Calculated properties

We ran r²SCAN on BaSr₂(AsO₄)₂ [R3̄m] and found that its O 2p PDOS per atom integrated over occupied states is 5.1 and its barycentre of the filled part of the O 2p band referenced to the valence band edge Ev is -1.69 eV.
We ran r2SCAN+rVV10 on CsAg₂AtCl₂ [P2₁/m] and found that its Cs 5p PDOS per atom integrated over occupied states is 6.0, its barycentre of the filled part of the Cs 5p band referenced to the valence band edge Ev is -6.97 eV, its Ag 4d PDOS per atom integrated over occupied states is 9.9, its barycentre of the filled part of the Ag 4d band referenced to the valence band edge Ev is -2.69 eV, its At 6p PDOS per atom integrated over occupied states is 5.3 and its barycentre of the filled part of the At 6p band referenced to the valence band edge Ev is -1.65 eV.